[r²SCAN-L] Cs3Cu2I5 (Pnma): E_form = -1.1 eV/atom
[DFT-r2SCAN] GdLuAs2 (R-3m): volume per atom = 24 Å3/atom
[DFT-r2SCAN] YPdPtIn (P-3m1): modulus of elasticity in shear = 37.3 GPa, Young's modulus of elasticity = 101 GPa, Poisson's coefficient ν = 0.36, D_calc = 10.4 g/cc, modulus of hydrostatic compression = 119 GPa, universal anisotropy factor A_U = 0.07
[r²SCAN+rVV10] P4/nmm LiOH(001) grown on P-43m Cu3TaS4(100): shortest interfacial contact distance = 2.18 angstrom